When Rb3Ac3PuS8 (space group R-3m) is calculated with r2SCAN+rVV10, the unit cell volume (hexagonal axes) is 1508 Å³ and the number of atoms in the cell is 45.